DFT results

crystal & symmetry & functional & result \\
\hline
Zr$_{2}$OsPtSb$_{2}$ & I-42d & DFT-r2SCAN & mean Bader charge on zirconium atoms 1.67 e; mean Bader charge on osmium atoms -1.56 e; mean Bader charge on platinum atoms -1.62 e; mean Bader charge on antimony atoms -0.08 e \\
BaRhZn$_{3}$ & Imma & DFT-r2SCAN & mean Bader charge on barium atoms 1.27 e; mean Bader charge on rhodium atoms -1.09 e; mean Bader charge on zinc atoms -0.06 e \\
Hf6Co5Ru & Immm & DFT-r2SCAN & mean Bader charge on hafnium atoms 1.41 e; mean Bader charge on cobalt atoms -1.30 e; mean Bader charge on ruthenium atoms -1.94 e \\
Ag$_{8}$TeSe$_{2}$ & Cm & DFT-r2SCAN & mean Bader charge on silver atoms 0.19 e; mean Bader charge on tellurium atoms -0.30 e; mean Bader charge on selenium atoms -0.61 e \\
IrAsSe & Pca2$_{1}$ & DFT-r2SCAN & mean Bader charge on iridium atoms -0.04 e; mean Bader charge on arsenic atoms 0.29 e; mean Bader charge on selenium atoms -0.25 e \\
C$_{6}$H$_{7}$BrO$_{4}$ & P-1 & r2SCAN+rVV10 & mean Bader charge on carbon atoms 0.63 e; mean Bader charge on hydrogen atoms 0.15 e; mean Bader charge on oxygen atoms -1.18 e; mean Bader charge on bromine atoms -0.10 e \\
C$_{18}$H$_{10}$N$_{4}$O$_{4}$Zn & P-1 & r2SCAN+rVV10 & mean Bader charge on zinc atoms 1.34 e; mean Bader charge on carbon atoms 0.43 e; mean Bader charge on oxygen atoms -1.26 e; mean Bader charge on nitrogen atoms -1.30 e; mean Bader charge on hydrogen atoms 0.11 e \\
LaIrAuSn$_{2}$ & P2$_{1}$/m & DFT-r2SCAN & mean Bader charge on lanthanum atoms 1.63 e; mean Bader charge on iridium atoms -1.54 e; mean Bader charge on gold atoms -0.87 e; mean Bader charge on tin atoms 0.39 e \\
Pr$_{2}$CBr & P6$_{3}$/mmc & DFT-r2SCAN & mean Bader charge on praseodymium atoms 1.49 e; mean Bader charge on carbon atoms -2.13 e; mean Bader charge on bromine atoms -0.85 e \\
V2CrCoIr2Al2 & P-4m2 & DFT-r2SCAN & mean Bader charge on vanadium atoms 1.12 e; mean Bader charge on chromium atoms 0.21 e; mean Bader charge on cobalt atoms -0.54 e; mean Bader charge on iridium atoms -2.96 e; mean Bader charge on aluminum atoms 2.01 e \\
KBa$_{2}$ReO$_{6}$ & P2$_{1}$/c & DFT-r2SCAN & mean Bader charge on potassium atoms 0.83 e; mean Bader charge on barium atoms 1.63 e; mean Bader charge on rhenium atoms 3.11 e; mean Bader charge on oxygen atoms -1.20 e \\
RbH2PO3Se & Cm & DFT-r2SCAN & mean Bader charge on rubidium atoms 0.86 e; mean Bader charge on hydrogen atoms 0.67 e; mean Bader charge on phosphorus atoms 2.95 e; mean Bader charge on oxygen atoms -1.50 e; mean Bader charge on selenium atoms -0.66 e \\
MnNi9Cu2 & P4/mmm & DFT-r2SCAN & mean Bader charge on manganese atoms 0.70 e; mean Bader charge on nickel atoms -0.09 e; mean Bader charge on copper atoms 0.04 e \\
La$_{2}$GaAl$_{2}$ & C2/m & DFT-r2SCAN & mean Bader charge on lanthanum atoms 1.26 e; mean Bader charge on gallium atoms -1.96 e; mean Bader charge on aluminum atoms -0.28 e \\
CsTl$_{3}$U$_{2}$Te$_{6}$ & C2/m & r2SCAN+rVV10 & mean Bader charge on cesium atoms 0.74 e; mean Bader charge on thallium atoms 0.47 e; mean Bader charge on uranium atoms 1.75 e; mean Bader charge on tellurium atoms -0.94 e \\
ordered Hf$_{2}$NiSb$_{0.5}$P$_{0.5}$ & Pm & DFT-r2SCAN & mean Bader charge on hafnium atoms 1.48 e; mean Bader charge on nickel atoms -1.45 e; mean Bader charge on antimony atoms -1.34 e; mean Bader charge on phosphorus atoms -1.69 e \\
BaPdGa$_{3}$ & I4mm & DFT-r2SCAN & mean Bader charge on barium atoms 1.23 e; mean Bader charge on palladium atoms -0.91 e; mean Bader charge on gallium atoms -0.11 e \\
MgRu$_{2}$Ga$_{2}$ & P4/mbm & DFT-r2SCAN & mean Bader charge on magnesium atoms 1.55 e; mean Bader charge on ruthenium atoms -0.99 e; mean Bader charge on gallium atoms 0.22 e \\
Sr$_{2}$PdGaN & P2$_{1}$/m & DFT-r2SCAN & mean Bader charge on strontium atoms 1.40 e; mean Bader charge on palladium atoms -1.33 e; mean Bader charge on gallium atoms 0.35 e; mean Bader charge on nitrogen atoms -1.80 e \\
antifluorite sodium telluride & - & r2SCAN+rVV10 & mean Bader charge on sodium atoms 0.82 e; mean Bader charge on tellurium atoms -1.65 e \\
VP$_{2}$O$_{7}$ & P2$_{1}$/c & r2SCAN+U & mean Bader charge on vanadium atoms 2.37 e; mean Bader charge on phosphorus atoms 3.91 e; mean Bader charge on oxygen atoms -1.46 e \\
FeU3P6O24 & No. 146 & r2SCAN+U & mean Bader charge on iron atoms 2.14 e; mean Bader charge on uranium atoms 3.07 e; mean Bader charge on phosphorus atoms 3.90 e; mean Bader charge on oxygen atoms -1.45 e \\
MnFe$_{2}$CoP$_{2}$ & Pmc2$_{1}$ & DFT-r2SCAN & mean Bader charge on manganese atoms 0.86 e; mean Bader charge on iron atoms 0.38 e; mean Bader charge on cobalt atoms -0.01 e; mean Bader charge on phosphorus atoms -0.81 e \\
MgRhPtAl & F-43m & DFT-r2SCAN & mean Bader charge on magnesium atoms 1.62 e; mean Bader charge on rhodium atoms -1.42 e; mean Bader charge on platinum atoms -2.21 e; mean Bader charge on aluminum atoms 2.01 e \\
La$_{2}$Ag$_{4}$ZnAl$_{3}$ & P-4m2 & DFT-r2SCAN & mean Bader charge on lanthanum atoms 1.54 e; mean Bader charge on silver atoms -1.45 e; mean Bader charge on zinc atoms -0.02 e; mean Bader charge on aluminum atoms 0.91 e \\
YPd$_{2}$Sn & P2$_{1}$/m & DFT-r2SCAN & mean Bader charge on yttrium atoms 1.74 e; mean Bader charge on palladium atoms -0.90 e; mean Bader charge on tin atoms 0.06 e \\
Cs2SnSb & Pmc21 & r2SCAN+rVV10 & mean Bader charge on cesium atoms 0.68 e; mean Bader charge on tin atoms -0.26 e; mean Bader charge on antimony atoms -1.10 e \\
C15H18O3 & C2 & r2SCAN+rVV10 & mean Bader charge on carbon atoms 0.15 e; mean Bader charge on hydrogen atoms 0.07 e; mean Bader charge on oxygen atoms -1.17 e \\
Mg$_{5}$In$_{4}$ & I4/mmm & DFT-r2SCAN & mean Bader charge on magnesium atoms 1.04 e; mean Bader charge on indium atoms -1.30 e \\
CaAg$_{2}$InF$_{8}$ & P2/m & DFT-r2SCAN & mean Bader charge on silver atoms 1.08 e; mean Bader charge on calcium atoms 1.71 e; mean Bader charge on indium atoms 2.21 e; mean Bader charge on fluorine atoms -0.76 e \\
Li$_{2}$AuCd$_{2}$ & C2/m & DFT-r2SCAN & mean Bader charge on lithium atoms 0.86 e; mean Bader charge on gold atoms -1.28 e; mean Bader charge on cadmium atoms -0.22 e \\
CeB2O4Cl & P-1 & r2SCAN+U & mean Bader charge on cerium atoms 2.26 e; mean Bader charge on boron atoms 2.43 e; mean Bader charge on oxygen atoms -1.59 e; mean Bader charge on chlorine atoms -0.75 e \\